Computed values

At the DFT (r2SCAN) level, Zr$_{3}$GeO$_{8}$ (I$\bar{4}$2m, #121) shows a hole mass in the heaviest direction of 2.77 mₑ, a holes' distance to the next band at their edge of 0.00 eV, a holes' least distance to the next band, among the states near their edge of 0.00 eV and a distance from the holes' edge to the other spin's of 0.00 eV.
At the rSCAN level, MgAg$_{2}$Mn$_{2}$O$_{6}$ (R$\bar{3}$, #148) shows a largest spin moment on one atom of 2.881 μB.